1. C8H18N2O4 (space group C2/m), pressure: 6 GPa: HSE06+D3(BJ) calculated band gap 6.45 eV
2. MnGeSe4 (space group P2/m), spins alternating (001) planes: HSE06 calculated band gap 0.00 eV